CoS (P4$_2$/mnm, #136), double counting: fixed, bands: r2scan, kelvin: 600 by r²SCAN+DMFT at 600 K with a fixed double counting, paramagnetic => paramagnetic DMFT band gap 0.0 eV, largest PM-state long-lived site magnetic moment along one axis calculated with DMFT 0.71 μ_B, largest instantaneous local magnetic moment along one axis from DMFT 1.67 μ_B
NbNiCu2 (P4mm), on the lattice of MoNiCu2 by HISS => lowest q = 0 optical phonon frequency ν$_{opt}$ (minus sign if imaginary) 135.3 1/cm
BiSnBS4 (P21), B vacancy by HSE06 => (1+/1-) transition level above the valence band 0.81 eV, (1+/1-) transition level below the conduction band 1.24 eV, (1-/3-) transition level above the valence band 1.20 eV, (1-/3-) transition level below the conduction band 0.85 eV
BaPbF$_6$ (R-3, #148) by HSE06 => calculated VBM–CBM gap 5.36 eV
VWNi$_8$ (Pmmn, #59), (2,2) superlattice by PBEsol => formation energy per atom -0.08 eV/atom
CaY2S4 (Pnma) by HSE06 => calculated minimum vertical gap between the valence and conduction bands 2.71 eV, calculated band-gap energy (incl. SOC) 2.71 eV
AgPH2S (P42/m) by r²SCANh => formation energy per atom -0.10 eV/atom
Pt2NiGe (P4/mmm) by HSE06 => calculated VBM–CBM gap 0.00 eV
SnMoF6 (P-1) by r²SCAN+U => Mo spin moment magnitude (with SOC) 1.10 μ_B
AgZn2GaO4 (I-42m), Al on Zn's site, in equilibrium with the phases into which the crystal would decompose by r²SCAN with HSE06 band edges (remark: further charges may be stable) => defect formation energy ΔH$_D$,q (q = 0, E$_F$ = E$_V$) 1.24 eV
Sr$_2$MnAsO$_6$ (I4/m, #87), for T = 300 K by r²SCAN+U => percentage ratio of third-order to harmonic forces under classical thermal sampling 14, four-phonon percentage of the total scattering rate of heat-carrying phonons 10, off-diagonal contribution to lattice thermal conductivity in percent 9
V2MoSn (P4/mmm) by r2SCAN => unscreened plasma frequency 3.57 eV, Fermi-surface rms average of v$_F$ 3.67 ×10⁵ m/s, λ × ρ$_0$ 14.9 ×10⁻¹⁶ Ω m², lowest Drude plasma frequency 3.56 eV, ħω_p (max) 3.60 eV, figure of merit ρλ along the optimal transport axis 13.3 ×10⁻¹⁶ Ω m²
Ba$_2$MgAg$_6$Zn (C2/m, #12) by r2SCAN => mean Bader effective charge Q$_B$ of Ba 1.31 e, mean Bader effective charge Q$_B$ of Mg 1.36 e, mean Bader effective charge Q$_B$ of Ag -0.67 e, mean Bader effective charge Q$_B$ of Zn 0.04 e
Mn$_2$(SO$_3$)(OH)$_2$ (Pnma, #62) by r²SCAN+U shifted to the HSE06 gap => refractive index n$_a$ at 589 nm 1.77, real part of the refractive index for E ∥ b at 589 nm 1.80, real part of the refractive index for E ∥ c at 589 nm 1.76
ScIr$_2$Zn (P4/mmm, #123) by r2SCAN => worst-axis resistivity scaling figure of merit ρ$_0$ × λ 13.6 ×10⁻¹⁶ Ω m²
LiHfAu (P4/nmm, #129) by r2SCAN => worst-axis resistivity scaling figure of merit ρ$_0$ × λ 14.6 ×10⁻¹⁶ Ω m²
scheelite LuNbO$_4$, +1% equibiaxial strain in (001) by HSE06+BSE (remark: doubtful) => lowest direct exciton binding energy 0.808 eV, optical gap (lowest bright exciton) 4.905 eV, n at 589 nm including e–h interaction 2.241
Tl$_5$YF$_8$ (I-4, #82) by r2SCAN => m$_e$* in the ab plane 2.1 m0, electron mass parallel to the c-axis 2.8 m0
InP (110) with a ferroelectric orthorhombic ZrO$_2$ (110) overlayer by r²SCAN+rVV10 with HSE06 band edges => ΔE$_v$ (ZrO$_2$ relative to InP) -2.86 eV, ΔE$_c$ (ZrO$_2$ relative to InP) 1.26 eV
Hf2Zr2N3 (C2/m) by r2SCAN => minimum Hf–N interatomic distance 2.21 angstrom, minimum Zr–N interatomic distance 2.25 angstrom
Rb$_2$SrCaAsP (Pm, #6), (2,2) superlattice by PET-OMat-S (machine-learned potential) => Hill shear modulus 9.16 GPa, polycrystalline Young's modulus (Hill) 23.76 GPa, isotropic Poisson ratio (VRH) 0.297, longitudinal wave speed c$_L$ in a polycrystal 3.236 km/s, polycrystalline transverse sound velocity 1.739 km/s, Θ$_D$ (elastic) 173.5 K
K2CaCl4 (C2/m), -1% biaxial strain in the (010) plane by HSE06 => calculated VBM–CBM gap 6.50 eV
Sc4Si2C (C2/m) by r2SCAN => worst-axis resistivity scaling figure of merit ρ$_0$ × λ 41.8 ×10⁻¹⁶ Ω m², transport spin polarisation 59 %
Ca$_2$MoO$_5$ (C2, #5), for T = 600 K by r2SCAN => a-axis κ$_{ph}$ within one 100 nm crystallite 2.5 W m-1 K-1, phonon thermal conductivity in the b direction inside one 100 nm grain 1.8 W m-1 K-1, lattice thermal conductivity along the c axis within a single 100 nm grain 2.7 W m-1 K-1